{"formula": "C15 ZrMn2", "sg": "Fd-3m, No. 227", "xc": "PBEsol", "unit cell volume [Å³]": 332.2, "number of atoms in the cell": 24}
{"formula": "Ga5AlP4As2", "sg": "P3m1, No. 156", "xc": "PET-OMat-S (machine-learned potential)", "unit cell volume [Å³]": 266.0, "number of formula units Z": 1}
{"formula": "Li10Mn8Ni9Ge9", "sg": "I-4m2, No. 119", "xc": "r²SCAN", "volume of the conventional unit cell [Å³]": 883.4, "number of formula units Z": 2}
{"formula": "MnCo3Pd2Ni2", "sg": "P-4m2", "xc": "LDA", "unit-cell volume (8 atoms) [Å³]": 91.47}
{"formula": "Rh2Se3", "sg": "R-3, No. 148", "xc": "r2SCAN+rVV10", "cell volume (hexagonal axes) [Å³]": 581.7, "number of atoms in the cell": 30}
{"formula": "Nb5Au3", "sg": "P4/mmm, No. 123", "xc": "r²SCAN", "volume of the unit cell (Z = 1) [Å³]": 140.5}
{"formula": "hafnium indium carbide", "sg": "R3m, No. 160", "xc": "HSE06", "unit cell volume (hexagonal axes) [Å³]": 211.9, "number of formula units Z": 3, "volume per atom [Å³]": 17.66}
{"formula": "Zr2IClBr4", "sg": "Pm, No. 6", "xc": "rev-vdW-DF2", "unit cell volume [Å³]": 253.3, "number of formula units Z": 1}
{"formula": "SrCo2GeO6", "sg": "P63/m, No. 176", "xc": "r2SCAN+U", "volume of the conventional unit cell [Å³]": 244.0, "number of formula units Z": 2}
{"formula": "Ge4SSe2Te", "sg": "P4/mmm, No. 123", "xc": "revTPSS", "volume of the conventional unit cell [Å³]": 180.6, "number of formula units Z": 1}
{"formula": "Ir10CoAu", "sg": "C2/m, No. 12", "xc": "OFR2", "unit cell volume (24 atoms) [Å³]": 338.1}
{"formula": "FeIr3", "sg": "P4/mmm", "xc": "OFR2", "unit-cell volume [Å³]": 54.21, "number of formula units Z": 1, "volume per atom [Å³]": 13.55}
{"formula": "Li2ZnGeS4", "sg": "I-4, No. 82", "xc": "HSE06", "volume of the conventional unit cell [Å³]": 321.3, "number of atoms in the cell": 16, "volume per atom [Å³]": 20.08}
{"formula": "IrTl2BiO8", "sg": "Cmmm", "xc": "PBEsol", "remark": "doubtful", "cell volume V [Å³]": 329.1, "number of atoms in the cell": 24, "volume per atom [Å³]": 13.71}
{"formula": "GaAlSb2", "sg": "P3m1, No. 156", "xc": "PET-MAD-S 1.6 (machine-learned potential)", "unit cell volume (4 atoms) [Å³]": 116.9}
{"formula": "Li2NdAgBi", "sg": "P4/nmm, No. 129", "xc": "r²SCAN", "conventional cell volume [Å³]": 221.6, "number of atoms in the cell": 10, "volume per atom [Å³]": 22.16}
{"formula": "BaCoGe", "sg": "P4/nmm, No. 129", "xc": "PET-OMat-S (machine-learned potential)", "conventional cell volume (Z = 2) [Å³]": 162.9, "volume per atom [Å³]": 27.15}
{"formula": "chalcopyrite CuGaS2", "sg": "I-42d", "xc": "r2SCAN0", "unit cell volume (Z = 4) [Å³]": 298.1}
{"formula": "In3AlAs4", "sg": "Amm2, No. 38", "xc": "HSE06", "unit cell volume (16 atoms) [Å³]": 431.8, "volume per atom [Å³]": 26.98}
{"formula": "BaHfAs2O8", "sg": "C2/m", "xc": "r2SCAN+D3(BJ)-ATM", "volume of the conventional unit cell (Z = 2) [Å³]": 375.8}
{"formula": "Ba2BiFeO6", "sg": "R-3m, No. 166", "xc": "r2SCAN+U", "cell volume (hexagonal axes) [Å³]": 895.8, "number of atoms in the cell": 60, "volume per atom [Å³]": 14.93}
{"formula": "Sr3Au2Sn2", "sg": "C2/m", "xc": "r²SCAN", "conventional cell volume [Å³]": 431.6, "number of formula units Z": 2}
{"formula": "Ge2S3Se", "sg": "P1", "xc": "PET-MAD-S 1.6 (machine-learned potential)", "volume of the unit cell [Å³]": 151.5, "number of atoms in the cell": 6, "volume per atom [Å³]": 25.25}
{"formula": "orthorhombic perovskite potassium niobium oxide", "xc": "PBEsol", "cell volume [Å³]": 128.3, "number of atoms in the cell": 10}
{"formula": "InAlN2", "sg": "R-3m, No. 166", "xc": "PBE", "unit-cell volume (hexagonal axes) [Å³]": 128.6, "number of formula units Z": 3}
{"formula": "MgPb7SeS7", "sg": "Cm, No. 8", "xc": "PET-OMAD-S (machine-learned potential)", "unit cell volume (Z = 2) [Å³]": 802.7, "volume per atom [Å³]": 25.08}
{"formula": "Pd6SiSb", "sg": "P4/mmm", "xc": "PBEsol", "unit cell volume [Å³]": 119.1, "number of formula units Z": 1, "volume per atom [Å³]": 14.89}
{"formula": "MnWN2", "sg": "R3m, No. 160", "xc": "r²SCAN", "cell volume (hexagonal axes) [Å³]": 121.4, "number of atoms in the cell": 12}
{"formula": "SnGe3Si", "sg": "R3m, No. 160", "xc": "LDA", "volume of the unit cell (hexagonal axes) [Å³]": 715.0, "number of formula units Z": 6}
{"formula": "Ga2AlBAs4", "sg": "P3m1, No. 156", "xc": "PET-OMAD-S (machine-learned potential)", "unit cell volume (8 atoms) [Å³]": 163.4, "volume per atom [Å³]": 20.43}
{"formula": "potassium auride", "sg": "P63/mmc, No. 194", "xc": "BEEF-vdW", "volume of the conventional unit cell [Å³]": 147.5, "number of atoms in the cell": 4}
{"formula": "TlMnLaMoO6", "sg": "F-43m, No. 216", "xc": "PET-OMat-S (machine-learned potential)", "unit cell volume [Å³]": 539.1, "number of atoms in the cell": 40}